First-principles data

r²SCAN+rVV10 predicts that Be2TeSe (space group I-42d) has a calculated smallest direct gap of 2.55 eV.
r²SCAN with HSE06 band edges predicts that vanadium at the In position in In2O3 (space group Pbcn) (at the allowed chemical potentials that minimize its formation energy) (remark: further charges may be stable) has an E_form at the VBM (q = +2) of -4.31 eV.